1. InZrCu2 [Fm-3m, No. 225]: GGA-PBE magnetic moment 0.00 μB/formula unit
2. Cu2TiZr [Cm, No. 8]: GGA-PBEsol magnetic moment 0.16 μB/formula unit
3. NpScYO6 [P-31c, No. 163]: r²SCAN magnetic moment 1.00 μB/formula unit
4. SrCsAs [Pnma, No. 62]: HSE06+D3 magnetic moment 0.00 μB/formula unit
5. Pt4PdFe4 [I4/mmm, No. 139]: r²SCAN (remark: another spin order may be lower) magnetic moment 14.91 μB/formula unit
6. K4FeP2S8 [P-1]: r2SCAN+rVV10 magnetic moment 2.00 μB/formula unit
7. ZnN2H4Te [P21, No. 4]: r2SCAN+rVV10 magnetic moment 0.00 μB/formula unit
8. AlRuCo2 [Fm-3m, No. 225]: PW91 magnetic moment 4.09 μB/formula unit